crystal & space group & case & method & density of states within about 0.2 eV of the Fermi level [states/eV per atom] \\
\hline
SrAg$_{5}$ & F$\bar{4}$3m, no. 216 & in the unit cell of CaAg$_{5}$ & MN15-L & 0.508 \\